When Tl2Cu2SnS4 (space group Ibam) is calculated with PBE, the cell volume V (36 atoms) is 868.5 Å³.

We ran MS0 on the Fe-Ir compound FeIr7 (space group Fm-3m) (remark: not the ground state) and found that its unit-cell volume (32 atoms) is 436.7 Å³ and its volume per atom is 13.65 Å³.

When InB3N4 (space group P-43m) is calculated with PBE, the conventional cell volume (Z = 1) is 65.14 Å³ and the volume per atom is 8.143 Å³.

We ran r2SCAN on the Ru-Ga-Al compound RuGaAl (space group I4mm) and found that its conventional cell volume (Z = 2) is 82.62 Å³ and its volume per atom is 13.77 Å³.

We ran PBE on In3O4Cl (space group P4/mmm) and found that its cell volume (8 atoms) is 131.6 Å³ and its volume per atom is 16.45 Å³.

We ran PBE on the palladium tin lead germanide Pd4SnPbGe2 (space group Cc) and found that its volume of the conventional unit cell (Z = 4) is 609.7 Å³.

We ran HSE06 on the magnesium aluminum carbide MgAl2C3 (space group P-3m1) and found that its cell volume (12 atoms) is 142.2 Å³.

We ran LAK on AsSeI (space group P21/c) and found that its volume of the conventional unit cell is 428.5 Å³ and its number of atoms in the cell is 12.

When Co3TeF12 (space group I4/mmm) is calculated with PBE+U, the unit-cell volume (Z = 2) is 511.7 Å³.

We ran AM05 on the magnesium zinc oxide Mg3ZnO4 (space group P4/mmm) and found that its unit-cell volume is 76.78 Å³, its number of formula units Z is 1 and its volume per atom is 9.597 Å³.

When the Pt-Au-Ga compound PtAuGa2 (space group Pmc21) is calculated with SevenNet-l3i5 (machine-learned potential), the cell volume V is 140.8 Å³, the number of atoms in the cell is 8 and the volume per atom is 17.60 Å³.

When Cr3CN (space group Cmcm) is calculated with r2SCAN, the unit cell volume (20 atoms) is 193.6 Å³.

We ran MS2 on scheelite-type BaWO4 (space group I41/a) and found that its cell volume is 402.7 Å³ and its number of formula units Z is 4.

We ran SOGGA on Mg2SiO4 (space group P-3m1) and found that its unit cell volume is 145.8 Å³ and its number of formula units Z is 2.

We ran r²SCAN+rVV10 on the sodium niobium selenide NaNbSe2 (space group P63/mmc) and found that its cell volume V is 161.0 Å³, its number of formula units Z is 2 and its volume per atom is 20.12 Å³.

We ran HSE06+D3 on aluminum thiophosphate (space group I-4) and found that its unit cell volume (Z = 2) is 253.8 Å³ and its volume per atom is 21.15 Å³.

We ran r2SCAN on Li3PdHF2 (space group R3m) and found that its unit cell volume (hexagonal axes, Z = 3) is 194.0 Å³.

When Cs3ClBr2 (space group Immm) is calculated with optB88-vdW, the unit cell volume is 549.7 Å³ and the number of formula units Z is 2.

When vanadium pentoxide (space group P21) is calculated with r2SCAN, the unit cell volume (Z = 2) is 145.7 Å³.

We ran r2SCAN on the strontium lanthanum oxide Sr2LaO3 (space group R-3m) and found that its cell volume V (hexagonal axes) is 706.7 Å³ and its number of atoms in the cell is 36.

When the scandium nickel palladium boride Sc2Ni4Pd2B (space group P4/mmm) is calculated with r2SCAN, the conventional cell volume is 115.7 Å³, the number of formula units Z is 1 and the volume per atom is 12.86 Å³.

When the yttrium oxide Y3O4 (space group R-3m) is calculated with r2SCAN, the volume of the conventional unit cell (hexagonal axes) is 289.8 Å³, the number of atoms in the cell is 21 and the volume per atom is 13.80 Å³.

We ran r2SCAN on the gallium aluminum phosphide GaAlP2 (space group P-4m2) and found that its unit cell volume is 81.55 Å³ and its number of formula units Z is 1.

We ran PET-OMAD-S (machine-learned potential) on HfTa3CN3 (space group Pm-3m) and found that its unit cell volume (8 atoms) is 86.11 Å³.